DFT results

We ran r²SCAN on Cu₃Zn in P6₃/mmc and found that its conventional cell volume is 95.12 Å³ and its number of formula units Z is 2.
We ran r²SCAN on Ti₃TaNbRu₅ in Pm and found that its volume of the conventional unit cell (Z = 1) is 149.8 Å³.
When Y₂Mg₃Si₂ in C2/m is calculated with r2SCAN+rVV10, the unit cell volume (14 atoms) is 307.0 Å³.
When NiTeO3·H2O in P21 is calculated with r2SCAN+U, the volume of the conventional unit cell (Z = 2) is 196.5 Å³.